compound, space group, functional, remark, directionally averaged linear coefficient of thermal expansion (CTE) at room temperature [×10⁻⁶ K⁻¹], macroscopic Grüneisen parameter at room temperature
GeHf3O8, P2/m, PBEsol, doubtful: two programs disagree under PBEsol, 2.952, 0.736